Calculated properties

According to r²SCAN, tetragonal CrGaBiO$_{6}$ (P4$_{2}$nm, No. 102) has a bulk over shear modulus of 2.57, a longitudinal sound speed of 6.55 km/s, a transverse sound speed of 3.31 km/s, a mean sound speed of 3.72 km/s, a Debye temperature of 498 K and a minimum lattice thermal conductivity of 1.5 W/(m K).